Formula	Symmetry	Theory	C_abs/V of a small sphere in water (400–700 nm) [μm²/μm³]	C_abs/V of a small sphere in water (700–1350 nm) [μm²/μm³]
Ca5AuIn4	P4/mmm	r²SCAN	29	5.5
C1 In1 Mo1 Sc2	P4/mmm	r²SCAN	14	4.5
Al19 Co6 Pr2	C2/m	r²SCAN	11	4.5
Ba1 In5 Y4	P4/mmm	r²SCAN	16	4.7
Ir1 Ni3 Sc2 Si4	P-4m2	r²SCAN	15	6.5
Al1 Fe2 Mo1	Fm-3m	r²SCAN	9.9	4.3
Bi3 Ca1 Pd2	Pmc2₁	r2SCAN+rVV10	17	4.6
Cu1 Ir3 Y4	P4/mmm	r²SCAN	23	5.9
B1 Ge1 La1 Rh3	Cmcm	r²SCAN	14	4.3
B2 Mo2 Rh1	Immm	r²SCAN	11	3.2
Cu1 Ni2 Rh1 Sc4	R-3m	r²SCAN	23	7.1
Au1 Pd12 Sn3	P4/mmm	r²SCAN	16	3.8
Ca3Pd3Ga8	C2/m	r²SCAN	16	4.1
Au9 Sn2 Sr1	R-3m	r²SCAN	19	4.4
Au6 Ge1 Mn1	I4/mmm	r²SCAN	16	4.0
Nb1 Ni1 P1 Zr1	P2₁/m	r²SCAN	12	5.2
In2 Ir3 Ti2	R-3m	r²SCAN	8.2	4.6
Ti3AlB4	Pmmm	r²SCAN	13	5.3
Au8 In2 Y1	C2/m	r²SCAN	19	2.8
Al16 Hf6 Pt7	Fm-3m	r²SCAN	10	5.6
Ag6 F8 Rh1	R-3m	r²SCAN	9.1	5.1
Mg3PdPt2In3	P-62m	r²SCAN	23	3.0
Al1 Cu3 Se4	I-42m	r²SCAN	6.9	36
Bi2 Pd8 Si1	C2/m	r²SCAN	20	5.2